LaIrZnAl (space group R3m, No. 160) was studied in r²SCAN, where its unit cell volume (hexagonal axes, 12 atoms) equals 254.3 Å³.